DFT results

Crystal & Symmetry & System & Functional & Remark & Result \\
\hline
In$_2$ZrSc & P4/mmm, tetragonal & - & DFT-r2SCAN & - & CIELAB lightness L* 74; a* 1; b* coordinate in CIELAB colour space -1; chroma C* 1 \\
GaIrRuHf & F-43m, cubic & - & DFT-r2SCAN & - & stiffness coefficient c$_{11}$ 381 GPa; stiffness coefficient c$_{12}$ 158 GPa; stiffness coefficient c$_{44}$ 120 GPa \\
LaBiO4 & C2/c & interstitial O & r2SCAN with HSE06 band edges & further charges may be stable & unpaired-spin count for q = 0 0.00; unpaired-spin count for q = -1 1 \\
RhLaCa$_3$ & C2/m, monoclinic & - & DFT-r2SCAN & - & bulk elastic modulus 25 GPa \\
BiSrLi & P4/nmm, tetragonal & - & DFT-PBEsol & doubtful & static ε$_r$ 23 \\
ordered Hg$_{0.5}$Cd$_{0.5}$S$_{0.75}$Te$_{0.25}$ & P4mm, tetragonal & - & DFT (LDA) & - & spectral reflectance at 589 nm 34.31 %; index of refraction at 589 nm 3.333; optical constant k at λ = 589 nm 1.233; index of refraction at 193 nm 1.635; optical constant k at λ = 193 nm 1.703 \\
MoP & P-6m2 & +0.8% uniaxial strain along [1-100] & DFT-r2SCAN & - & frequency of the lowest Γ-point optical mode (negative values denote imaginary frequencies) 395.4 cm-1 \\
R-3c InF3(0001) on Cmc21 Si2N2O(010) & - & - & r2SCAN+rVV10 with HSE06 band edges & - & valence-band edge of the film above that of the substrate -3.45 eV; conduction-band edge of the film above that of the substrate -3.66 eV \\
Zn$_5$CuNi$_2$ & I4/mmm, tetragonal & - & DFT-r2SCAN & - & Im ε$_{inter}$ at ħω = 0.5 eV 45; Im ε$_{inter}$ at ħω = 0.75 eV 13; Im ε$_{inter}$ at ħω = 1 eV 7.0; Im ε$_{inter}$ at ħω = 1.25 eV 6.3; Im ε$_{inter}$ at ħω = 1.5 eV 6.2; Im ε$_{inter}$ at ħω = 2 eV 8.1 \\
Gd$_2$BaS$_4$ & Pnma, orthorhombic & temperature: 300 K & r2SCAN+rVV10 & - & median MFP of heat-carrying phonons 38 nm; v$_{median}$ of heat-carrying phonons 2.2 km/s; median relaxation time of heat-carrying phonons 17 ps \\
Ca$_3$GeCl$_8$ & R-3m, rhombohedral & - & r2SCAN+rVV10 shifted to the HSE06 gap & - & ordinary refractive index at 589 nm 1.88; c-axis refractive index at 589 nm 1.81 \\
Hf2Pt2InSb & I-42d & - & r2SCAN+SOC & The undoped crystal's own electrons and holes change the coefficient by 10 μV/K or more up to 10¹⁸ per cm³ at 900 K, and the second set's often at heavier doping and lower temperature too. Those values hang on the gap, and on giving electrons and holes the same relaxation time. HSE06 gives these bands a gap of 1.10 eV & σ/τ (undoped, 600 K) 0.0013 ×10¹⁸ per Ω m s; σ/τ (undoped, 900 K) 0.044 ×10¹⁸ per Ω m s \\